Calculated properties

crystal, space group, theory, energy above hull [meV/atom], cohesive energy [eV/atom], density [g/cm³]
CaCuAs, #194, r²SCAN, 0.0, 3.90, 4.98